formula, symmetry, case, theory, resistivity ρ at 300 K [μΩ-cm]
FeCo3, Fm-3m, -, PBEsol, 4
Pd2Ni2GeSi, P4mm, -, r2SCAN, 11
Al₈CaLa₃, P3m1, -, r2SCAN, 67
Mn5Si3-type Si₃Zr₅, -, -, r2SCAN, 39
MgNb₂Si₂, P4/mbm, lattice fixed to that of MgMo₂Si₂, PBEsol, 28
C₂GaNb₄, R-3m, -, r2SCAN, 26
GeNbTa, I4mm, -, r2SCAN, 24
C₃W₂Zr₂, Imm2, -, r2SCAN, 76